Simulation summary

Q: What does DFT (r2SCAN) give for VRuAg2 (space group P4/nmm) (remark: metallic, and in good metals electrons carry most of the heat)?
A: The bulk over shear modulus is 2.43, the longitudinal sound speed is 4.72 km/s, the transverse sound speed is 2.43 km/s, the mean sound speed is 2.72 km/s, the Debye temperature is 325 K and the minimum lattice thermal conductivity is 0.86 W/(m K).